When PaOAt₃ (C2/m, monoclinic) is calculated with r²SCAN+rVV10, the volume per atom is 37 Å^3/atom.

When Mo on the Mg site in Mg₃MoN₄ (Pmn2₁, orthorhombic) (site 4b at 0.25 0.33 0.5, in equilibrium with the phases into which the crystal would decompose) is calculated with r²SCAN with HSE06 band edges, the defect formation energy ΔH_D,q (q = -2, E_F = E_V) is 12.28 eV.

When SmNiGa₂ (Cmmm, orthorhombic) is calculated with r²SCAN, the 11 component of the elastic stiffness tensor in Voigt notation is 191 GPa, the 12 component of the elastic stiffness tensor in Voigt notation is 56.8 GPa, the 13 component of the elastic stiffness tensor in Voigt notation is 56.2 GPa, the 22 component of the elastic stiffness tensor in Voigt notation is 209 GPa, the 23 component of the elastic stiffness tensor in Voigt notation is 65.5 GPa and the 33 component of the elastic stiffness tensor in Voigt notation is 160 GPa.

When Ba₂Pd₃Sn (R3̄m, rhombohedral) is calculated with r²SCAN, the mean Bader effective charge Q_B of Ba is 1.16 e, the mean Bader effective charge Q_B of Pd is -0.71 e and the mean Bader effective charge Q_B of Sn is -0.20 e.

We ran PBEsol+SOC on CaSb₂ (calcium diantimonide) (P2₁/m, monoclinic) and found that its (1/ρ)(dρ/dT) at 300 K is 0.34 % per K, its specific electrical resistance at 77 K is 7.7 uOhm cm, its ρ_wire (8 nm, 300 K, best of three axes) is 46 uOhm cm, its 300 K current-weighted mean free path of conduction electrons is 7.4 nm, its Drude scattering time τ at 300 K is 7.0 fs and its κ_e (Wiedemann–Franz, 300 K) is 21 W/m·K.

When Mn₂FeAl (P4mm, tetragonal) is calculated with r²SCAN, the theoretical density is 5.96 g cm⁻³.

We ran r²SCAN+rVV10 on MgWSe4 (I-4) and found that its total magnetic moment per atom is 0.0 μB/atom.

When H-type lanthanum disilicate(0 1 0) (outermost layer half a layer of O, subsurface O, from the bulk band edges) is calculated with HSE06, the surface IP is 8.3 eV.

Experimentally, ZrSe3 (P21/m) has an optical gap of 1.25 eV (ZrSe3 type). We ran r²SCAN-L on ZrSe₃ (zirconium triselenide) (P2₁/m, monoclinic) and found that its computed electronic band gap is 0.6 eV.

We ran r²SCAN on LaBiV₂O₈ (I4̄m2, tetragonal) and found that its G is 34.5 GPa, its Young modulus is 94.4 GPa, its lateral contraction ratio ν is 0.37, its theoretical density is 5.41 g cm⁻³, its modulus of hydrostatic compression is 114 GPa and its A_U is 5.0.

When Y₈PdS₃ (P6₃mc, hexagonal) is calculated with r²SCAN+rVV10, the electronic DOS at the Fermi energy is 0.60 per eV per atom.

When the (110) surface of Sn7W8TcO32 (C2) is calculated with r²SCAN (remark: perhaps lowered by a distortion), the E_surf is 0.4 J/m².